Computed values

According to r2SCAN+rVV10, Y<sub>5</sub>Bi<sub>3</sub> (Pnma, orthorhombic) has a C44 of 32.9 GPa, a C55 of 36.2 GPa and a C66 of 27.9 GPa.
According to DFT (r2SCAN), WNiB<sub>2</sub> (Pnma, orthorhombic) has a C11 of 516 GPa, a C12 of 252 GPa, a C13 of 185 GPa, a C22 of 519 GPa, a C23 of 227 GPa and a C33 of 574 GPa.
At the DFT (r2SCAN) level, Sc3ZrCu2 (P4/mmm) shows a C11 of 138 GPa, a C12 of 55.0 GPa, a C13 of 59.9 GPa, a C33 of 123 GPa, a C44 of 49.9 GPa and a C66 of 39.2 GPa.
According to DFT (r2SCAN), Li<sub>2</sub>ZrF<sub>6</sub> (P-31m, trigonal) has a C11 of 109 GPa, a C12 of 33.1 GPa, a C13 of 47.2 GPa, a C33 of 126 GPa, a C44 of 52.7 GPa and a C15 of -10.2 GPa.
According to DFT (r2SCAN), PdCu<sub>3</sub>Au (C2/c, monoclinic) has a C46 of -16.9 GPa.
At the DFT (r2SCAN) level, Sc8SnS4 (I4/m) shows a C11 of 123 GPa, a C12 of 63.6 GPa, a C13 of 55.9 GPa, a C33 of 154 GPa, a C44 of 50.5 GPa and a C66 of 36.5 GPa.
According to DFT (r2SCAN), Fe<sub>3</sub>RuAl<sub>4</sub> (P4/mmm, tetragonal) has a C11 of 212 GPa, a C12 of 120 GPa, a C13 of 91.5 GPa, a C33 of 345 GPa, a C44 of 98.8 GPa and a C66 of 137 GPa.
According to DFT (r2SCAN), BaCaRh<sub>2</sub>N<sub>2</sub> (P-4m2, tetragonal) has a C11 of 312 GPa, a C12 of 50.7 GPa, a C13 of 56.3 GPa, a C33 of 117 GPa, a C44 of 31.6 GPa and a C66 of 27.2 GPa.
According to r2SCAN+rVV10, C8H10BrN3O2 (Cc) has a C44 of 4.6 GPa, a C55 of 7.3 GPa, a C66 of 3.0 GPa, a C15 of -3.3 GPa, a C25 of -1.1 GPa and a C35 of -0.7 GPa.
According to DFT (r2SCAN), CaNi2Pt3 (P6/mmm) has a C11 of 266 GPa, a C12 of 108 GPa, a C13 of 105 GPa, a C33 of 308 GPa and a C44 of 72.4 GPa.
At the DFT (r2SCAN) level, CsY(SeO<sub>3</sub>)<sub>2</sub> (Pa-3, cubic) shows a C11 of 70.1 GPa, a C12 of 20.6 GPa and a C44 of 32.2 GPa.
At the DFT (r2SCAN) level, InSn<sub>5</sub> (P-1, triclinic) shows a C44 of 51.4 GPa, a C55 of 18.6 GPa, a C66 of 19.9 GPa, a C14 of 25.5 GPa, a C15 of 0.0 GPa and a C16 of 0.5 GPa.